Formula & Symmetry & Functional & Result \\
\hline
TiZnCdSe$_4$ & #82 & HSE06 & unit cell volume (14 atoms) 375.9 Å³; volume per atom 26.85 Å³ \\
Hg$_3$ZnSeSTe$_2$ & Amm2 & WC & unit cell volume 465.8 Å³; number of formula units Z 2; volume per atom 29.11 Å³ \\
GaYN$_2$ & #156 & GGA-PBEsol & unit cell volume 58.95 Å³; number of formula units Z 1 \\
GaPtHfLi & #216 & HSE06 & unit cell volume 245.2 Å³; number of atoms in the cell 16 \\